We ran optPBE-vdW on tetragonal VSnO<sub>4</sub> (space group I4<sub>1</sub>md) (parallel spins) and found that its magnetic moment per atom is 0.17 Bohr magnetons per atom.
We ran r2SCAN+rVV10 on orthorhombic AgSe<sub>3</sub>I (space group Pmna) and found that its one-dimensional r.m.s. amplitude of vibration of silver atoms at 0 K is 0.055 angstrom, its one-dimensional r.m.s. amplitude of vibration of selenium atoms at 0 K is 0.050 angstrom and its one-dimensional r.m.s. amplitude of vibration of iodine atoms at 0 K is 0.050 angstrom.
When SrCa2GaO (space group P4/mmm) is calculated with DFT-r2SCAN, the volume-normalized absorption cross section of a small nanosphere in water (400–700 nm) is 17 μm²/μm³ and the volume-normalized absorption cross section of a small nanosphere in water (700–1350 nm) is 14 μm²/μm³.
When electrons in BaPbO3 (space group Imma) is calculated with r2SCAN+SOC (remark: The undoped crystal's own electrons and holes change the coefficient by 10 μV/K or more up to 10¹⁸ per cm³ at 300 K, up to 10¹⁹ at 600 K and up to 10²⁰ at 900 K, and the second set's often at heavier doping and lower temperature too. Those values hang on the gap, and on giving electrons and holes the same relaxation time. r2SCAN usually makes a gap too narrow. HSE06 gives these bands a gap of 0.49 eV), the maximum PF/τ at 300 K is 3.2 ×10¹⁰ W/(m K² s), the maximum PF/τ at 600 K is 9.0 ×10¹⁰ W/(m K² s) and the maximum PF/τ at 900 K is 16 ×10¹⁰ W/(m K² s).
We ran MS2 on monoclinic In<sub>6</sub>S<sub>7</sub> (hexaindium heptasulfide) (space group P2<sub>1</sub>/m) and found that its enthalpy of formation is -0.54 eV/atom.
When tetragonal PdCu<sub>3</sub> (space group I4/mmm) is calculated with BEEF-vdW (remark: doubtful: it includes the strain energy of another functional's geometry), the enthalpy of formation is -0.07 eV/atom.
We ran DFT-HSE06 on the C-C pair (C<sub>Si</sub>–C<sub>Si</sub>) in zinc blende SiGe (ordered alloy structure) (remark: C_Si–C_Si can rearrange into a lower defect; C_Si(0) can rearrange into a lower defect) and found that its binding energy (E<sub>F</sub> at the VBM, isolated defects minus complex) is -0.18 eV, its binding energy (E<sub>F</sub> at midgap, isolated defects minus complex) is -0.18 eV, its binding energy (E<sub>F</sub> at the CBM, isolated defects minus complex) is -0.18 eV and its binding energy (neutral pair from neutral constituents, isolated defects minus complex) is -0.18 eV.
When Mg2MnWO6 (space group R3, rhombohedral) (evaluated at temperature T = 300 K) is calculated with r2SCAN+U, the κ<sub>ph</sub> ∥ a is 6.1 W m⁻¹ K⁻¹, the LTC along the b-axis is 6.1 W m⁻¹ K⁻¹ and the κ<sub>ph</sub> ∥ c is 5.9 W m⁻¹ K⁻¹.